DFT results

r²SCAN + SOC gives hole transport in monoclinic CsCu<sub>2</sub>Sc<sub>3</sub>Te<sub>6</sub> (C2/m, No. 12) (remark: The undoped crystal's own electrons and holes change the coefficient by 10 μV/K or more up to 10¹⁹ per cm³ at 300 K, up to 10¹⁹ at 600 K and up to 10²⁰ at 900 K, and the second set's often at heavier doping and lower temperature too. Those values hang on the gap, and on giving electrons and holes the same relaxation time. r2SCAN usually makes a gap too narrow. HSE06 gives these bands a gap of 0.47 eV) a Seebeck coefficient α for a doping density of 1e+18/cm³ at 300 K of 91 uV/K, a Seebeck coefficient α for a doping density of 1e+19/cm³ at 300 K of 148 uV/K and a Seebeck coefficient α for a doping density of 1e+20/cm³ at 300 K of 51 uV/K.
r2SCAN meta-GGA gives monoclinic Rb<sub>3</sub>K<sub>2</sub>OsO<sub>6</sub> (C2/m, No. 12) a K-site V<sub>zz</sub> of 4.18 ×10²¹ V/m², a quadrupole asymmetry parameter for potassium of 0.11, an absolute value of the nuclear quadrupole coupling constant of potassium of 6.09 MHz and a highest K NQR frequency of 3.05 MHz.
r²SCAN+U gives Co3TeO8 (P63mc) a Curie transition temperature of 67 K, a magnetic transition temperature (MFA) of 102 K, a T<sub>CW</sub> of 102 K, a bandwidth of the spin-wave dispersion of 79 meV, a spin-wave stiffness coefficient of 170 meV Å² and an exchange stiffness constant of 0.56 pJ/m.
r²SCAN+U+rVV10 gives monoclinic FeAmI<sub>6</sub> (C2/m, No. 12) a magnetic moment at the Fe site of -3.69 Bohr magnetons and a magnetic moment at the Am site of 5.86 Bohr magnetons.
r2SCAN meta-GGA predicts that tetragonal Ca<sub>2</sub>RhPd (P4/mmm, No. 123) has an average volume per atom of 20.4 Å³/atom.
DFT (PBEsol) predicts that Ti2AuBe2 (P4/mbm) has a net spin moment of 0.00 Bohr magnetons per atom.
r2SCAN meta-GGA gives hexagonal YAu<sub>2</sub>In (P6<sub>3</sub>/mmc, No. 194) a distance between nearest gold atoms of 2.85 angstrom, a minimum gold–indium bond distance d<sub>min</sub> of 2.85 angstrom and a minimum yttrium–gold bond distance d<sub>min</sub> of 3.07 angstrom.
r2SCAN meta-GGA gives tetragonal ScTi<sub>2</sub>ZnN (P4/mmm, No. 123) a density of 4.99 g cm⁻³.
r2SCAN meta-GGA predicts that tetragonal AcRhAsN (P4/nmm, No. 129) has a minimum arsenic–nitrogen bond distance d<sub>min</sub> of 1.90 angstrom, a minimum rhodium–arsenic bond distance d<sub>min</sub> of 2.44 angstrom and a minimum actinium–nitrogen bond distance d<sub>min</sub> of 2.52 angstrom.
r2SCAN meta-GGA gives monoclinic CrFe<sub>5</sub>Ni<sub>6</sub> (C2/m, No. 12) a DOS within ~0.4 eV of E<sub>F</sub> of 0.791 states/eV per atom, a spin polarization ratio near the Fermi energy of -28.29 % and a max. atomic spin moment m<sub>s</sub> of 3.014 Bohr magnetons.
r²SCAN + SOC predicts that NiCu3 (P-6m2) has a μ<sub>orb</sub> of Ni (spins ∥ c) of 0.038 Bohr magnetons and a μ<sub>orb</sub> of Ni (spins ∥ a) of 0.029 Bohr magnetons.
r²SCAN+U+rVV10 predicts that trigonal Rb<sub>3</sub>CdCr<sub>2</sub>Cl<sub>9</sub> (P-3m1, No. 164) has a J<sub>s</sub> of 0.24 T and a spin polarization ratio at the Fermi level of 100 %.
DFT-LDA predicts that monoclinic Al<sub>2</sub>GaB<sub>2</sub>P<sub>5</sub> (Cm, No. 8) has an average volume per atom of 16.1 Å³/atom.
r²SCAN+rVV10 gives P2Se7 (P-1) an E<sub>hull</sub> of 0.0 meV per atom, a crystal binding energy relative to isolated atoms of 2.93 eV per atom and a density of 4.17 g cm⁻³.
r2SCAN meta-GGA gives rhombohedral Sr<sub>2</sub>Mo<sub>2</sub>O<sub>7</sub> (R3m, No. 160) a net spin moment of 0.18 Bohr magnetons per atom.
r2SCAN meta-GGA predicts that tetragonal Ti<sub>4</sub>NbAl<sub>3</sub> (P4/mmm, No. 123) has a volume-normalised absorption cross-section of a small spherical particle in water over 400–700 nm of 12 μm²/μm³ and a volume-normalised absorption cross-section of a small spherical particle in water over 700–1350 nm of 3.5 μm²/μm³.
r²SCAN+rVV10 gives monoclinic ZnSeO<sub>3</sub>·H<sub>2</sub>O (P2<sub>1</sub>/c, No. 14) a stiffness coefficient c<sub>11</sub> of 106 GPa, a stiffness coefficient c<sub>12</sub> of 16.1 GPa, a stiffness coefficient c<sub>13</sub> of 29.9 GPa, a stiffness coefficient c<sub>22</sub> of 33.4 GPa, a stiffness coefficient c<sub>23</sub> of 13.0 GPa and a stiffness coefficient c<sub>33</sub> of 121 GPa.
r²SCAN+rVV10 predicts that 1L WSi<sub>2</sub>N<sub>4</sub> contacted by NbS<sub>2</sub> has an unrelaxed work of adhesion of 0.342 J/m^2, an interfacial separation d<sub>int</sub> of 3.30 angstrom, a work function Φ of the contact of 6.28 eV and an E<sub>vac</sub>(with sheet) − E<sub>vac</sub>(without sheet) of -1.06 eV.
r2SCAN meta-GGA gives rhombohedral La<sub>6</sub>BiO<sub>12</sub> (R-3, No. 148) a Curie transition temperature of 80 K, a magnetic transition temperature (MFA) of 115 K, a T<sub>CW</sub> of 115 K and a bandwidth of the spin-wave dispersion of 728 meV.
r²SCAN+rVV10 shifted to the HSE06 gap predicts that Ag2ReBr6 (R-3) has a refractive index extrapolated to infinite wavelength of 2.27, a high-frequency relative permittivity of 5.13, an optical constant n at 589 nm of 2.49, an optical birefringence (λ → ∞) of 0.132, a birefringence at 589 nm of 0.236 and a threshold energy for direct absorption of 1 per micrometer of 2.40 eV.
HSE06 + SOC predicts that n-type conduction in cubic LiMg<sub>2</sub>Ga (Fm-3m, No. 225) has a peak relaxation-time-normalized power factor at 300 K of 1.4 ×10¹⁰ W/(m K² s), a peak relaxation-time-normalized power factor at 600 K of 4.6 ×10¹⁰ W/(m K² s) and a peak relaxation-time-normalized power factor at 900 K of 9.6 ×10¹⁰ W/(m K² s).
HSE06 hybrid DFT gives rhombohedral NaYIn<sub>2</sub>Cl<sub>6</sub> (R3, No. 146) an E<sub>f</sub> of -1.74 eV per atom.
r2SCAN meta-GGA gives tetragonal CeOsSi<sub>3</sub> (I4mm, No. 107) a volume-normalised absorption cross-section of a small spherical particle in water over 400–700 nm of 12 μm²/μm³ and a volume-normalised absorption cross-section of a small spherical particle in water over 700–1350 nm of 4.2 μm²/μm³.
HSE06 + SOC gives hole transport in cubic lanthanum(III) oxide a peak relaxation-time-normalized power factor at 300 K of 3.8 ×10¹⁰ W/(m K² s) and a peak relaxation-time-normalized power factor at 600 K of 5.8 ×10¹⁰ W/(m K² s).